DFT results

Task: estimate the r²SCAN+D3 result for CeIn3 in Pm-3m.
Answer: unit cell volume (4 atoms) 101.5 Å³

Task: estimate the PBE result for thallium bismuth disulfide in R-3m.
Answer: unit cell volume (hexagonal axes) 339.3 Å³ and number of formula units Z 3

Q: What does r2SCAN give for AlScZn in P63/mmc?
A: The unit cell volume is 106.0 Å³ and the number of formula units Z is 2.

Task: estimate the r²SCAN+U+rVV10 result for O5SiW in P4/n.
Answer: unit cell volume 162.4 Å³ and number of atoms in the cell 14